DFT results

| formula | symmetry | case | method | result |
|---|---|---|---|---|
| tolovkite (IrSbS) | P2_13 | (110) facet, outermost layer S, subsurface Ir, from the bulk band edges | r2SCAN | surface electron affinity (EA) 3.72 eV |
| HfZrTiNi4As4 | Pm | - | r2SCAN | hafnium electric field gradient (V_zz) -8.39 ×10²¹ V/m²; Hf quadrupolar asymmetry parameter η_Q 0.10; abs(C_Q) for Hf 683 MHz; highest nuclear quadrupole resonance frequency of hafnium 146 MHz; zirconium electric field gradient (V_zz) -3.31 ×10²¹ V/m²; Zr quadrupolar asymmetry parameter η_Q 0.29 |
| YZn17Al | R3m | - | r2SCAN | yttrium electric field gradient (V_zz) 1.73 ×10²¹ V/m²; Y quadrupolar asymmetry parameter η_Q 0.00; aluminum electric field gradient (V_zz) 0.07 ×10²¹ V/m²; Al quadrupolar asymmetry parameter η_Q 0.00; abs(C_Q) for Al 0.261 MHz; highest nuclear quadrupole resonance frequency of aluminum 0.078 MHz |
| P6_3/mmc strontium(0001) grown on R-3m yttrium oxyfluoride (0001) | - | - | r2SCAN+rVV10 | shortest distance across the interface 2.65 Å; interface dipole Δ 1.07 eV |
| ordered In0.2Sc0.4Al0.4N | Imm2 | - | PET-OMAD-S (machine-learned potential) | atomic volume 12.8 A^3/atom |
| CsCaVS4 | P2_1/m | - | r2SCAN+rVV10 | formation energy -1.57 eV atom⁻¹ |
| Ti4Ru5Zn | P4/mmm | - | r2SCAN | zinc electric field gradient (V_zz) -0.78 ×10²¹ V/m²; Zn quadrupolar asymmetry parameter η_Q 0.00; abs(C_Q) for Zn 2.29 MHz; highest nuclear quadrupole resonance frequency of zinc 0.686 MHz |
| Fr2SrCdAt6 | P21/c | - | r2SCAN+rVV10 | crystal density 6.46 g cm⁻³; energy relative to competing phases 37 meV atom⁻¹ |